At the r2SCAN level, CsZnSb2 (cesium zinc antimonide) (space group P21/c) shows a volume of 38.4 Å³ per atom. According to r²SCAN+rVV10, CsCu3Te2 (cesium copper telluride) (space group C2/m) has a net magnetic moment of 0.00 μB per atom. According to PBEsol, HfSiC2 (space group P-4m2) (-1% equibiaxial strain in (001)) has a volume of 12.9 Å³ per atom. According to r²SCAN0, MgSiF6 (space group P312) has a calculated least direct gap of 12.19 eV, a density of 3.44 g/cm³ and an energy above competing phases of 36 meV/atom. According to PBEsol, rock-salt SrTe (at 1 GPa) has a bulk modulus of 40 GPa. Experiment gives SrTe (Fm-3m) at ambient pressure a bulk modulus of 40 GPa. According to r²SCAN+rVV10, averaged at 300 K, Li2BaSrSb2 (lithium barium strontium antimonide) (space group P63/mmc) has a mean hole mass of 0.27 mₑ. According to r²SCAN+rVV10, Rb2SnCl4 (rubidium tin chloride) (space group Fmm2) has a formation energy of -1.80 eV per atom. According to DD-r²SCANH with spin-orbit coupling, CsAs4O6Cl (space group P6/mmm) has an excess of the least direct gap over the band gap by DD-r2SCANH of 0.19 eV.